[HSE06+SOC] BiGeTe3 (P-31m, no. 162): undoped Seebeck coefficient (a, 300 K) = -160 μV/K, undoped Seebeck coefficient (a, 600 K) = -129 μV/K, undoped Seebeck coefficient (a, 900 K) = -99 μV/K, undoped Seebeck coefficient (c, 300 K) = 78 μV/K, undoped Seebeck coefficient (c, 600 K) = 110 μV/K, undoped Seebeck coefficient (c, 900 K) = 96 μV/K
[r2SCAN+SOC] Ba2AuN (R-3m, no. 166) (remark: The undoped crystal's own electrons and holes change the coefficient by 10 μV/K or more up to 10¹⁸ per cm³ at 600 K and up to 10¹⁹ at 900 K, and the second set's often at heavier doping and lower temperature too. Those values, of which some even have their sign reversed, hang on the gap, and on giving electrons and holes the same relaxation time. r2SCAN usually makes a gap too narrow. HSE06 gives these bands a gap of 0.93 eV): undoped Seebeck coefficient (600 K) = -225 μV/K, undoped Seebeck coefficient (900 K) = -177 μV/K
[r2SCAN+SOC] orthorhombic silver aluminum oxide (remark: The undoped crystal's own electrons and holes change the coefficient by 10 μV/K or more up to 10¹⁸ per cm³ at 900 K, and the second set's often at heavier doping and lower temperature too. Those values hang on the gap, and on giving electrons and holes the same relaxation time. r2SCAN usually makes a gap too narrow. HSE06 gives these bands a gap of 2.35 eV): undoped Seebeck coefficient (900 K) = -645 μV/K
[r2SCAN+SOC] gray As (R-3m) (remark: The undoped crystal's own electrons and holes change the coefficient by 10 μV/K or more up to 10²⁰ per cm³ at 300 K, up to 10²¹ at 600 K and up to 10²¹ at 900 K, and the second set's often at heavier doping and lower temperature too. Those values hang on the overlap, and on giving electrons and holes the same relaxation time. r2SCAN can close a real gap. HSE06 gives these bands no gap): undoped Seebeck coefficient (a, 300 K) = 19 μV/K, undoped Seebeck coefficient (a, 600 K) = 31 μV/K, undoped Seebeck coefficient (a, 900 K) = 32 μV/K, undoped Seebeck coefficient (c, 300 K) = -5 μV/K, undoped Seebeck coefficient (c, 600 K) = -10 μV/K, undoped Seebeck coefficient (c, 900 K) = -19 μV/K
[HSE06+SOC] β-BaZn2As2 (I4/mmm): undoped Seebeck coefficient (300 K) = -21 μV/K, undoped Seebeck coefficient (600 K) = -49 μV/K, undoped Seebeck coefficient (900 K) = -58 μV/K
[HSE06+SOC] Ag2HgSiTe2Se2 (C2, no. 5): undoped Seebeck coefficient (600 K) = -445 μV/K, undoped Seebeck coefficient (900 K) = -330 μV/K
[r2SCAN+SOC] rhodium sesquioxide(II) (remark: The undoped crystal's own electrons and holes change the coefficient by 10 μV/K or more up to 10¹⁸ per cm³ at 600 K and up to 10¹⁹ at 900 K, and the second set's often at heavier doping and lower temperature too. Those values, of which some even have their sign reversed, hang on the gap, and on giving electrons and holes the same relaxation time. r2SCAN usually makes a gap too narrow. HSE06 gives these bands a gap of 2.53 eV): undoped Seebeck coefficient (a, 600 K) = -719 μV/K, undoped Seebeck coefficient (a, 900 K) = -532 μV/K, undoped Seebeck coefficient (b, 600 K) = -363 μV/K, undoped Seebeck coefficient (b, 900 K) = -334 μV/K, undoped Seebeck coefficient (c, 600 K) = -161 μV/K, undoped Seebeck coefficient (c, 900 K) = -149 μV/K
[r2SCAN+SOC] In2SiTe6 (C2/c, no. 15) (remark: The undoped crystal's own electrons and holes change the coefficient by 10 μV/K or more up to 10¹⁹ per cm³ at 900 K, and the second set's often at heavier doping and lower temperature too. Those values, of which some even have their sign reversed, hang on the gap, and on giving electrons and holes the same relaxation time. r2SCAN usually makes a gap too narrow. HSE06 gives these bands a gap of 1.22 eV): undoped Seebeck coefficient (600 K) = -350 μV/K, undoped Seebeck coefficient (900 K) = -221 μV/K